Simulation summary

a fit to the RPA's screening (on r²SCAN's bands) predicts that AgSrP (#194) has an inverse screening length μ of 1.27 Å⁻¹. a fit to the RPA's screening (on r²SCAN's bands) predicts that RbTaO3 (R3m) has an inverse screening length μ of 1.41 Å⁻¹.